compound	theory	shortest interatomic distance across the interface [Å]	interface dipole barrier [eV]
K(110) [Im-3m]/CaPtO3(110) [Cmcm] interface	r2SCAN+rVV10	2.45	-3.42
Lu(0001) [P63/mmc]/InSe(0001) [P-6m2] interface	r2SCAN+rVV10	2.58	-1.75